| crystal | symmetry | case | functional | remark | result |
|---|---|---|---|---|---|
| Mo0.238V0.762Si2 | P6222, no. 180 | random-alloy phase | r²SCAN | - | mixing energy 0.4 meV per atom; regular-solution interaction parameter 0.007 eV per shared site; net magnetic spin moment μ_spin 0.00 μB/atom; ρ_calc 5.13 g/cc; volume expansion relative to Vegard's rule 0.2 % |
| ordered KAl0.5In0.5Te2 | I-42m, no. 121 | - | r²SCAN | without LO-TO splitting | highest Γ-point phonon frequency 303 cm⁻¹ |
| Sc10Si3As3 | P-62m, no. 189 | - | r²SCAN | - | occupation n_3d per Sc atom 1.9; E_F-referenced center of mass of the occupied Sc 3d partial DOS -1.88 eV; occupation n_3p per Si atom 3.4; E_F-referenced center of mass of the occupied Si 3p partial DOS -2.51 eV; occupation n_4s per As atom 1.6; E_F-referenced center of mass of the occupied As 4s partial DOS -11.79 eV |
| tetragonal YC2 | I4/mmm | at 600 K | r²SCAN | - | v_median of heat carriers along the axis of largest κ 5.3 km/s |
| Hf2FeAl3 | R-3m, no. 166 | - | r²SCAN | - | unscreened Drude ħω_p 3.92 eV; lowest bare plasma energy over all polarisations 3.55 eV; ħω of the lowest plasmon 18.04 eV; solar absorptance of an opaque sample 44 %; daylight transmission at 10 nm thickness 26 %; width of the energy range where the principal components of Re ε differ in sign 0.00 eV |
| Ca2InNi2 | Immm, no. 71 | - | r²SCAN | - | wavenumber of the lowest-lying optical phonon at the Brillouin zone centre (negative if imaginary) 101.0 cm⁻¹ |
| MgGeZn2O4 | Pmm2 | on the lattice of MgSnZn2O4 | rVV10 | without LO-TO splitting | highest Γ-point phonon frequency 541 cm⁻¹ |
| Mg3NiO4 | Cmmm, no. 65 | calculated at 300 K | r2SCAN+U | - | a-axis κ_ph within one 100 nm crystallite 15 W/m·K; b-axis lattice thermal conductivity of a single 100 nm grain 13 W/m·K; lattice thermal conductivity along the c axis within a single 100 nm grain 18 W/m·K |